Formula  Space group  Theory  Result
Th$_2$N$_2$Se  P-3m1  r2SCAN meta-GGA  V$_{zz}$ at the Th nucleus 7.87 ×10²¹ V/m²; asymmetry parameter of the electric field gradient at Th 0.00; magnitude of e²qQ/h at the Th site 592 MHz; highest ν$_{NQR}$(Th) 178 MHz; V$_{zz}$ at the N nucleus -0.74 ×10²¹ V/m²; asymmetry parameter of the electric field gradient at N 0.00
BaGa4O7  P63/m  r2SCAN meta-GGA  V$_{zz}$ at the Ba nucleus -14.6 ×10²¹ V/m²; asymmetry parameter of the electric field gradient at Ba 0.00; magnitude of e²qQ/h at the Ba site 83.4 MHz; highest ν$_{NQR}$(Ba) 41.7 MHz